Simulation summary

Q: What does r2SCAN+U+rVV10 give for CsMoCl4 (space group #63)?
A: The unit cell volume (24 atoms) is 751.0 Å³.

Task: estimate the LDA result for CO2 (carbon dioxide) (space group #136).
Answer: volume of the conventional unit cell (Z = 2) 74.05 Å³

Task: estimate the rev-vdW-DF2 result for SnInSbTe4 (space group #160).
Answer: unit cell volume (hexagonal axes, Z = 3) 668.2 Å³ and volume per atom 31.82 Å³

Q: What does r2SCAN+U give for NiPd2F6 (space group P63/mcm)?
A: The conventional cell volume is 284.4 Å³ and the number of atoms in the cell is 18.

Task: estimate the r2SCAN+rVV10 result for AgTlTe (space group #62).
Answer: unit cell volume (Z = 4) 332.4 Å³

Q: What does PET-MAD-S 1.6+D3(BJ) (machine-learned potential) give for ScHBrI (space group #186)?
A: The unit-cell volume is 170.0 Å³ and the number of formula units Z is 2.

Q: What does r2SCAN give for TiAl12 (space group Cmmm)?
A: The volume of the conventional unit cell is 822.1 Å³, the number of formula units Z is 4 and the volume per atom is 15.81 Å³.

Task: estimate the PBEsol result for Sc5In3N8 (space group #166).
Answer: cell volume (hexagonal axes) 560.2 Å³, number of formula units Z 3 and volume per atom 11.67 Å³

Task: estimate the r2SCAN result for ZrTcSb (space group Pnma).
Answer: cell volume V 235.3 Å³ and number of atoms in the cell 12

Task: estimate the r2SCAN result for Ir9Zn5GaSi3 (space group #187).
Answer: volume of the conventional unit cell (18 atoms) 246.2 Å³

Task: estimate the r2SCAN result for ZnB4Ge (space group #47).
Answer: unit cell volume 57.98 Å³, number of atoms in the cell 6 and volume per atom 9.664 Å³

Q: What does r2SCAN give for RbHfTe3 (space group #194)?
A: The unit cell volume (10 atoms) is 362.5 Å³ and the volume per atom is 36.25 Å³.

Task: estimate the BLYP result for spherocobaltite (cobalt carbonate).
Answer: unit cell volume (hexagonal axes, Z = 6) 297.3 Å³

Task: estimate the r2SCAN result for ZrTa2C (space group #65).
Answer: cell volume V 130.1 Å³, number of formula units Z 2 and volume per atom 16.26 Å³

Q: What does r2SCAN give for CaBi4Si3O13 (space group #173)?
A: The cell volume is 569.1 Å³ and the number of atoms in the cell is 42.

Q: What does r2SCAN+rVV10 give for HfRu2Se6 (space group P3m1)?
A: The unit cell volume is 588.6 Å³ and the number of atoms in the cell is 27.

Task: estimate the r2SCAN result for Ca8Nb7O20(PO6)(O2)3 (space group #1).
Answer: unit-cell volume (Z = 1) 664.3 Å³

Task: estimate the PBEsol result for Ge4C (space group #12).
Answer: unit cell volume 361.0 Å³ and number of formula units Z 4

Task: estimate the r2SCAN result for Au2AlO2 (space group #164).
Answer: unit cell volume 61.95 Å³ and number of atoms in the cell 5

Task: estimate the PBEsol result for AgGaSe2O8 (space group #12).
Answer: cell volume V (Z = 2) 323.7 Å³

Task: estimate the r2SCAN result for L11 NiCu.
Answer: conventional cell volume (hexagonal axes) 65.28 Å³, number of formula units Z 3 and volume per atom 10.88 Å³

Q: What does PBEsol give for Na2MnGe2Se6 (space group #140)?
A: The unit-cell volume (Z = 4) is 1114 Å³.

Task: estimate the SevenNet-l3i5 (machine-learned potential) result for BeH2 (space group I-42d).
Answer: volume of the conventional unit cell (Z = 4) 102.1 Å³

Task: estimate the BEEF-vdW result for Zr2WGe2Si4 (space group C222).
Answer: unit-cell volume 288.8 Å³, number of formula units Z 2 and volume per atom 16.05 Å³

Task: estimate the r2SCAN result for AlW6N9 (space group #193).
Answer: cell volume (32 atoms) 336.3 Å³

Task: estimate the PBEsol result for Ba4SbBr5 (space group #71).
Answer: unit-cell volume 810.8 Å³ and number of atoms in the cell 20

Q: What does PET-MAD (a learned potential that was trained on r2SCAN), at its own relaxed structure and not DFT's give for LaAl (space group #63)?
A: The volume of the unit cell (16 atoms) is 423.4 Å³ and the volume per atom is 26.46 Å³.

Task: estimate the r2SCAN result for Cs2NaIrO6 (space group #225).
Answer: unit cell volume 652.4 Å³ and number of atoms in the cell 40

Q: What does r2SCAN+U give for Ca2Co(BO3)2 (space group #12)?
A: The volume of the conventional unit cell (22 atoms) is 229.5 Å³ and the volume per atom is 10.43 Å³.

Task: estimate the r2SCAN+U result for V3As2O9 (space group #4).
Answer: unit cell volume 354.5 Å³ and number of atoms in the cell 28

Task: estimate the PET-MAD-S 1.6 (machine-learned potential) result for ZrPtS2Te2 (space group #8).
Answer: unit cell volume 613.5 Å³ and number of formula units Z 4

Task: estimate the r2SCAN+rVV10 result for HgV2O6 (mercury(II) metavanadate) (space group #12).
Answer: cell volume V (18 atoms) 216.5 Å³ and volume per atom 12.03 Å³